Simulation summary

When BaCoInO4 (space group P21) is calculated with r2SCAN+U, the volume of the unit cell (56 atoms) is 797.4 Å³.

When Li2CrSe2 (space group P-4m2) is calculated with WC, the volume of the unit cell (Z = 1) is 104.9 Å³.

When ordered Si0.5Ge0.5 (space group P63mc) is calculated with GGA-PBE, the volume of the unit cell (8 atoms) is 175.4 Å³ and the volume per atom is 21.93 Å³.

When Fr2ZnBr4 (space group P21/m) is calculated with r2SCAN+rVV10, the volume of the unit cell (Z = 2) is 536.2 Å³.

When Zr3Pd2Al (space group P4/mmm) is calculated with r2SCAN meta-GGA, the volume of the unit cell (Z = 1) is 110.9 Å³.

When VSi2 (space group Fddd) is calculated with r2SCAN meta-GGA, the volume of the unit cell (24 atoms) is 300.2 Å³ and the volume per atom is 12.51 Å³.

We ran PET-OMAD-S (machine-learned potential) on NaAg2 (space group Fd-3m) and found that its volume of the unit cell is 483.8 Å³ and its number of atoms in the cell is 24.

When Hf4TiN4 (space group I4/m) is calculated with r2SCAN meta-GGA, the volume of the unit cell is 224.1 Å³ and the number of atoms in the cell is 18.

When TaRhAu2 (space group P4/mmm) is calculated with r2SCAN meta-GGA, the volume of the unit cell is 65.62 Å³ and the number of atoms in the cell is 4.

When In2AlAs2Sb (space group Imm2) is calculated with PET-OMAD-S (machine-learned potential), the volume of the unit cell (Z = 2) is 340.7 Å³ and the volume per atom is 28.39 Å³.

We ran HSE06 hybrid DFT on Ru2Sn3Pb (space group Fmm2) and found that its volume of the unit cell is 474.6 Å³, its number of formula units Z is 4 and its volume per atom is 19.77 Å³.

We ran r2SCAN meta-GGA on Hg2Zn6SeSTe6 (space group Cm) and found that its volume of the unit cell is 906.0 Å³ and its number of formula units Z is 2.